At the PBEsol level, the Cr-Os-Co-Al compound CrOsCo4Al2 (R-3m) shows a density of 9.407 g cm⁻³, a mean nearest-neighbor separation of 2.458 Å, a length of lattice vector a of 4.050 Å, a c of 19.83 Å and a mean distance d_avg of the 8 nearest atoms from the Os site of 2.484 Å. According to PBEsol, TlAlPAs (Cm) (on the lattice of InAlPAs) has a theoretical band gap of 0.37 eV. At the r2SCAN level, the Y-Rh-In compound YRhIn2 (Cmcm) (+1.6% biaxial strain in the (100) plane) shows a N(E) within ~0.2 eV of EF of 0.557 states/eV per atom, an energy difference ΔE with respect to the unstrained lattice of 3.008 meV atom⁻¹ and an avg. in-plane stress (+ = tension) of 1.129 GPa. According to r2SCAN+rVV10, HfGeS4 (Cmc21) has a bulk modulus divided by modulus of rigidity of 1.41, a longitudinal elastic wave velocity (vl) of 3.65 km/s, a vt of 2.21 km/s, a vm of 2.44 km/s, a ΘD of 261 K and a minimum phonon thermal conductivity of 0.58 W/m·K. According to r2SCAN, Sc2TeSe (R3m) has a mean atomic volume of 22.7 Å3/atom. According to r2SCAN+rVV10 shifted to the HSE06 gap, FrAuSe2 (P4/mbm) has a n(E ⊥ c) at 589 nm of 2.63 and a c-axis refractive index at 589 nm of 4.16. At the r2SCAN level, the Ni-Rh-In compound NiRh5In6 (P2/m) shows a plasma energy of 5.00 eV, a root-mean-square Fermi velocity of 6.80 ×10⁵ m/s, a bulk resistivity × electron mean free path of 14.8 ×10⁻¹⁶ Ω m², an ωp,min of 4.26 eV, a Drude plasma energy (maximum over directions) of 6.08 eV and a resistivity × MFP along the best axis of 10.0 ×10⁻¹⁶ Ω m². At the HSE06 level, Ti3TeO8 (P2/c) (remark: without LO-TO splitting) shows a maximum zone-center phonon frequency (no LO-TO splitting) of 846 1/cm. At the r2SCAN level, the Ag-Au-Zn compound Ag5Au6Zn (C2/m) shows a ħω_p (intraband, unscreened) of 7.95 eV, an unscreened plasma energy (minimum over polarisation directions) of 7.44 eV, a −Re(ε)/Im(ε) at a wavelength of 633 nm of 6.5, a solar absorptance of an opaque sample of 16 %, a luminous transmittance T_lum for a 10 nm thin film of 61 % and a width of the hyperbolic frequency range of 0.00 eV. At the r2SCAN+rVV10 with HSE06 band edges level, a V_K center in K4GeSe4 (P-43n) (site 8e at 0.15 0.15 0.15, in the growth that favours it most) (remark: further charges may be stable) shows a defect formation energy with EF halfway between the VBM and CBM of 0.49 eV. According to r2SCAN, TiGe2O6 (C2/c) (at 600 K) has a single-grain lattice thermal conductivity κl (a axis, 100 nm grain) of 1.5 W/m·K, a κL along b in a single 100 nm grain of 1.6 W/m·K and a lattice thermal conductivity κL of an individual 100 nm crystallite along the c axis of 2.3 W/m·K. According to N12, Ge2Si3C2 (R3m) (at 3 GPa) has a N(E) within ~0.4 eV of EF of 0.144 states/eV per atom. At the r2SCAN level, a dilute Cu solute in YB12 (Fm-3m) (remark: it replaces Y) shows a solution energy referenced to the solute chemical potential at saturation of 2.71 eV, a ΔV on adding the solute of -1.1 Å³ per solute atom and a strongest solute–vacancy binding energy among neighboring sites of 0.66 eV. According to GW (G0W0 from r2SCAN), the tin vanadium oxide SnV4O12 (C2) has a theoretical band gap of 4.88 eV. According to optPBE-vdW, Mn2IrCo2PdAl2 (P4mm) has a N(E) within ~0.4 eV of EF of 0.518 states/eV per atom, a spin polarization P close to the Fermi level of 47.39 % and a max. atomic spin moment ms of 3.315 μB. At the r2SCAN level, the scandium zinc germanide Sc2ZnGe2 (P4/mbm) shows a volume-normalised absorption cross-section of a small spherical particle in water over 400–700 nm of 11 μm²/μm³ and a volume-normalised absorption cross-section of a small spherical particle in water over 700–1350 nm of 5.6 μm²/μm³.